Simulation summary

Eu2SnO4 [Pbam]
functional: r2SCAN
Vzz(Eu): -17.5 ×10²¹ V/m²
asymmetry parameter of the electric field gradient at Eu: 0.04
Eu NQCC (absolute value): 381 MHz
highest nuclear quadrupole resonance frequency of europium: 114 MHz
Vzz(Sn): -12.4 ×10²¹ V/m²
asymmetry parameter of the electric field gradient at Sn: 0.87

KPrSiSe4 [P21], at 300 K
functional: r2SCAN+rVV10
lattice thermal conductivity along the a axis within a single 100 nm grain: 0.69 W/(m·K)
lattice contribution to the thermal conductivity along b within one grain of size 100 nm: 0.72 W/(m·K)
phonon thermal conductivity in the c direction inside one 100 nm grain: 0.38 W/(m·K)

Rh3CaC [No. 221]
functional: r2SCAN
bulk modulus (K): 186 GPa

GaRh4MgSc2 [No. 123]
functional: r2SCAN
λe-ph: 0.13
relative contribution of the three lowest phonon branches to λ: 22 %
critical temperature for superconductivity: 0.00 K
anisotropic superconducting transition temperature: 0.00 K
γ (with electron-phonon mass enhancement): 6.7 mJ/(K² mol of formula units)
spin-summed density of states at the Fermi energy: 0.31 per eV per atom